YIr2GaSi (P4/nmm), 193Ir Mössbauer spectrum by r2SCAN => average isomer shift relative to Ir metal 0.68 mm/s
NiRu4Ir5 (P4/mmm), 193Ir Mössbauer spectrum by r2SCAN => average isomer shift relative to Ir metal 0.74 mm/s
Ti6Ir5Ge (C2/m, no. 12), Ir-193 Moessbauer spectrometry by r2SCAN => average isomer shift relative to Ir metal 1.20 mm/s
Ba4FeIr2O10 (Cmc2_1, no. 36), Ir-193 Moessbauer spectrometry by r2SCAN => average isomer shift relative to Ir metal -0.38 mm/s
La6Ir3Te (P2_1/m, no. 11), Ir-193 Moessbauer spectrometry by r2SCAN => average isomer shift relative to Ir metal 3.42 mm/s
Ir (P6_3/mmc, no. 194), Ir-193 Moessbauer spectrometry by r2SCAN => average isomer shift relative to Ir metal -0.02 mm/s
CaIr2Al2 (P4/nmm, no. 129), Ir-193 Moessbauer spectrometry by r2SCAN => average isomer shift relative to Ir metal 1.12 mm/s
BaIrSi2 (C222_1, no. 20), Ir-193 Moessbauer spectrometry by r2SCAN => average isomer shift relative to Ir metal 0.14 mm/s